First-principles data

hexagonal Co-Ni-Cu compound Co4NiCu in #174 was studied in DFT-PBEsol, where its unit cell volume (6 atoms) equals 63.14 Å³.
Within r2SCAN+rVV10, D019 Co3W in #194 is found to have a unit cell volume (8 atoms) of 89.96 Å³.
Within PET-OMat-S (machine-learned potential), wurtzite zinc telluride is found to have a unit cell volume of 118.3 Å³ and a number of formula units Z of 2.
rhombohedral Lu6O12Te in #148 was studied in DFT-PBEsol, where its unit cell volume (hexagonal axes, Z = 3) equals 728.2 Å³.